Calculated properties

With GFN1-xTB (tight binding), we obtain for Ge a volume of the conventional unit cell of 195.1 Å³ and a number of atoms in the cell of 8.
With HISS, we obtain for CPb3 in P3m1 a cell volume of 312.9 Å³ and a number of formula units Z of 3.
With PBEsol, we obtain for GeSe2 in P41212 a volume of the unit cell of 314.7 Å³, a number of formula units Z of 4 and a volume per atom of 26.22 Å³.
Calculations on Mn3IrRhSe8 in Cm with HSE06 (remark: not the ground state) yield a volume of the unit cell (26 atoms) of 584.4 Å³.
With r2SCAN, we obtain for Ta2RuN3 in P-6 a unit-cell volume of 68.01 Å³ and a number of atoms in the cell of 6.
Calculations on LaNi2Si in R-3m with r2SCAN yield a volume of the conventional unit cell (hexagonal axes) of 208.1 Å³ and a number of atoms in the cell of 12.
With SevenNet-l3i5 (machine-learned potential), we obtain for NiLi7 in Fm-3m a cell volume of 522.8 Å³ and a number of formula units Z of 4.
With r2SCAN, we obtain for Ho4PtCu3 in Im-3m a volume of the unit cell of 322.1 Å³ and a number of atoms in the cell of 16.
With PBEsol, we obtain for InGaAsBi in I212121 a conventional cell volume of 475.4 Å³ and a number of formula units Z of 4.
With HSE06, we obtain for Ga3PSb2 in P3m1 a unit cell volume of 156.0 Å³ and a number of formula units Z of 1.
With PBEsol, we obtain for GeNiSi in F-43m a volume of the unit cell (12 atoms) of 169.9 Å³.
Calculations on Cs2KNi3RhTe6 in R-3m with r2SCAN+rVV10 yield a unit-cell volume (hexagonal axes, 39 atoms) of 1182 Å³.
Calculations on NbMo in Cmmm with PBE yield a unit cell volume (4 atoms) of 67.15 Å³.
Calculations on CrZr8Ge7O32 in I-4 with HSE06 yield a cell volume V (Z = 2) of 997.4 Å³.
Calculations on TmAgTe2 in P-421m with r2SCAN yield a volume of the conventional unit cell of 231.6 Å³ and a number of formula units Z of 2.
With r2SCAN, we obtain for Sc2MgRh4Ga in P4/mmm a volume of the unit cell of 121.5 Å³ and a number of atoms in the cell of 8.